First-principles data

| Compound | Symmetry | Functional | Photon energy hν at the 1 per micron onset of direct absorption [eV] | Computed onset–gap separation (E_onset − E_gap) [eV] | Photon energy hν at the 10 per micron onset of direct absorption [eV] | α_dir(589 nm) [per μm] | Ideal solar cell efficiency for a 0.5 μm thick absorber with direct absorption only [%] |
|---|---|---|---|---|---|---|---|
| C₁₅H₁₀CdO₆ | P2/c | r2SCAN+rVV10 shifted to the HSE06 gap | 3.57 | 0.26 | 3.95 | 0.00 | 1.2 |